Simulation summary

Q: What does r2SCAN with HSE06 band edges give for Ga on Be's site in BeAl2SiN4 in I-42m (in the growth that favours it most)?
A: The formation energy with Fermi level in mid gap is -0.79 eV.

Q: What does r²SCAN give for TiMo<sub>4</sub>Ga<sub>2</sub> in No. 6?
A: The formation energy is -0.3 eV/atom.

Q: What does r2SCAN+SOC give for ScRh<sub>3</sub>B<sub>2</sub> in No. 191 (+3% shear strain between [0001] and [1-100])?
A: The density of states within about 0.2 eV of the Fermi level is 0.393 states/eV per atom, the energy relative to the unstrained cell is 3.987 meV/atom and the shear stress is 3.389 GPa.

Task: estimate the PBEsol result for Ti2VC3 in P-3m1.
Answer: formation energy -0.8 eV/atom

Q: What does r²SCAN give for Cs<sub>2</sub>HgZn<sub>3</sub>F<sub>12</sub> in No. 12?
A: The states at the Fermi level is 0.22 per eV per atom.

Task: estimate the DD-r2SCANH result for a silicon dopant on an oxygen site in corundum-type In<sub>2</sub>O<sub>3</sub> (1 in 18).
Answer: computed widest gap near the Fermi level 1.586 eV and computed gap between filled and empty levels 1.586 eV
In the lab, undoped In2O3 (corundum type, R-3c) shows a band gap of 3.0 eV (approximate).

Q: What does PBEsol+SOC give for In2GaAlP4 in P3m1?
A: The lowest optical phonon at the zone centre (negative if imaginary) is 46.16 cm⁻¹.

Q: What does r2SCAN+U give for AgCoInF6 in P-31c?
A: The mean phonon frequency (Ag) is 83 cm-1, the mean phonon frequency (Co) is 212 cm-1, the mean phonon frequency (In) is 174 cm-1 and the mean phonon frequency (F) is 280 cm-1.

Q: What does a dielectric-dependent hybrid+SOC give for the interface of β-Ga1.75In0.25O3 with β-Al0.25In0.5Ga1.25O3, pseudomorphic on β-Ga1.75In0.25O3(010)?
A: The electron barrier from the first layer into the second is -0.0398 eV, the computed first layer's gap is 4.75 eV and the computed second layer's gap is 4.57 eV.

Q: What does HSE06+SOC give for holes in RhNb3(PO4)6 in R3 (remark: The holes are so heavy that they may hop rather than move in bands, which the calculation assumes)?
A: The Seebeck coefficient at 600 K (doping 1e+18 per cm³) is 754 μV/K, the Seebeck coefficient at 600 K (doping 1e+19 per cm³) is 556 μV/K and the Seebeck coefficient at 600 K (doping 1e+20 per cm³) is 357 μV/K.

Task: estimate the r2SCAN+SOC result for n-type carriers in LiSr<sub>3</sub>SbO<sub>6</sub> in No. 167.
Answer: highest power factor over relaxation time (300 K) 2.7 ×10¹⁰ W/(m K² s), highest power factor over relaxation time (600 K) 7.3 ×10¹⁰ W/(m K² s) and highest power factor over relaxation time (900 K) 13 ×10¹⁰ W/(m K² s)

Task: estimate the PBEsol+SOC result for Hf<sub>5</sub>MnZn<sub>4</sub> in No. 123.
Answer: resistivity at 300 K (a) 30 μΩ cm and resistivity at 300 K (c) 160 μΩ cm

Q: What does PET-OMat-S (machine-learned potential) give for Fe<sub>4</sub>CoMn<sub>3</sub>B<sub>4</sub> in No. 38 (remark: without LO-TO splitting)?
A: The highest zone-center phonon frequency is 568 cm-1.

Q: What does r²SCAN give for CaPt<sub>2</sub>Al<sub>3</sub> in No. 12?
A: The unscreened plasma energy of free electrons is 3.99 eV, the least unscreened plasma energy over polarisations is 3.04 eV, the lowest plasmon is 14.90 eV, the plasmonic quality −ε1/ε2 at 633 nm is 0.92, the sunlight absorbed by an opaque piece is 33 % and the daylight through a 10 nm film is 37 %.

Task: estimate the r2SCAN with HSE06 band edges result for a fluorine dopant on an oxygen site in LiNbO3-type ZnSnO<sub>3</sub>.
Answer: transition level above valence band (+1/0) 3.13 eV and transition level below conduction band (+1/0) 0.01 eV

Task: estimate the WC result for zinc-blende BeTe (-1.5% uniaxial strain along [110]).
Answer: computed smallest direct gap 3.472 eV
In experiments on unstrained BeTe (zinc blende, F-43m), the smallest direct gap is 4.1 eV (300 K, optical reflection).